First-principles data

At the HISS level, tetragonal AgHg2AlO4 [No. 121] shows a unit cell volume of 235.8 Å³, a number of formula units Z of 2 and a volume per atom of 14.74 Å³.
According to r²SCAN, tetragonal Ba2CuN2 [No. 139] has a unit cell volume (Z = 2) of 213.5 Å³ and a volume per atom of 21.35 Å³.
At the PBEsol level, Ti2CoGa3 [P4/mmm] shows a unit cell volume (6 atoms) of 83.55 Å³.
According to PBE, FeTi2S3Se [Cm] has a unit cell volume of 224.3 Å³ and a number of atoms in the cell of 14.
At the PBE level, tetragonal ThMnGe [No. 129] shows a unit cell volume (Z = 2) of 124.7 Å³.
At the LDA level, rutile GeO2 shows a unit cell volume (6 atoms) of 54.94 Å³ and a volume per atom of 9.156 Å³.
At the PBEsol level, MoCrSi2 [P21] shows a unit cell volume of 105.0 Å³, a number of formula units Z of 2 and a volume per atom of 13.12 Å³.
According to r2SCAN+D4, CsHgInCl6 [P312] has a unit cell volume of 306.3 Å³ and a number of atoms in the cell of 9.
According to PBEsol, orthorhombic CoPS [No. 31] has a unit cell volume of 78.25 Å³ and a number of formula units Z of 2.
At the Stillinger-Weber (force field) level, CdS [Pmmn] shows a unit cell volume of 351.4 Å³ and a number of formula units Z of 6.
At the vdW-DF-C09 level, chalcopyrite CuGaTe2 shows a unit cell volume of 445.4 Å³, a number of atoms in the cell of 16 and a volume per atom of 27.84 Å³.
At the r2SCAN+rVV10 level, monoclinic BiNbSe4 [No. 13] shows a unit cell volume (Z = 2) of 325.4 Å³ and a volume per atom of 27.12 Å³.
According to PBE, rhombohedral Ca6La3C [No. 166] has a unit cell volume (hexagonal axes) of 1109 Å³ and a number of atoms in the cell of 30.
According to PET-MAD-S 1.6 (machine-learned potential), monoclinic CsK3NaH5 [No. 8] has a unit cell volume (20 atoms) of 455.3 Å³.
At the PBEsol level, Pb2Ge5Si5 [Pm] shows a unit cell volume of 289.3 Å³ and a number of formula units Z of 1.
According to SevenNet-l3i5 (machine-learned potential), NbTaSi4 [Amm2] has a unit cell volume (12 atoms) of 182.7 Å³.
At the PBEsol level, orthorhombic Sr2Lu2AgAuS6 [No. 38] shows a unit cell volume (24 atoms) of 514.6 Å³.
According to r²SCAN, orthorhombic Ir2W3O12 [No. 35] has a unit cell volume of 396.4 Å³ and a number of formula units Z of 2.
At the TM level, orthorhombic PdIn [No. 62] shows a unit cell volume (Z = 4) of 141.3 Å³ and a volume per atom of 17.66 Å³.
At the LDA level, rhombohedral SrHfF6 [No. 166] shows a unit cell volume (hexagonal axes) of 315.9 Å³ and a number of atoms in the cell of 24.
At the HSE06 level, trigonal Zr2Te [No. 164] shows a unit cell volume (Z = 1) of 73.01 Å³ and a volume per atom of 24.34 Å³.
According to rigid-ion Morse (force field), rhombohedral Mg3ZnSn2Si2O12 [No. 146] has a unit cell volume (hexagonal axes, 60 atoms) of 616.5 Å³.
At the r2SCAN+rVV10 level, half-Heusler ErNiSb [No. 216] shows a unit cell volume of 243.1 Å³, a number of atoms in the cell of 12 and a volume per atom of 20.26 Å³.
According to PET-OMAD-S (machine-learned potential), hexagonal ScNi6AsP3 [No. 187] has a unit cell volume of 132.7 Å³ and a number of atoms in the cell of 11.